compound	space group	case	method	result
LaInF6	Fm-3m	+2% biaxial strain in the (001) plane, other dimensions held	PET-MAD-S 1.6 (machine-learned potential)	E(ε) − E(0) 9.989 meV atom⁻¹; mean in-plane stress σ$_{∥}$ (positive = tensile) 3.558 GPa
intermetallic Pd$_{4}$CoIr$_{7}$	C2, No. 5	-	WC	magnetic moment per atom 0.22 μ_B/atom
AgV$_{4}$S$_{8}$ (silver vanadium sulfide)	F-43m, No. 216	-	HSE06 hybrid DFT	computed E$_{gap}$ 0.00 eV
Zn2In3	P4/mbm	(100) surface, 7.2 Å film	r2SCAN meta-GGA	vacuum work function 4.22 eV